1. ordered AlP0.2As0.8 (I-4m2): PET-MAD-S 1.6 (machine-learned potential) volume of the conventional unit cell 448.6 Å³, number of atoms in the cell 20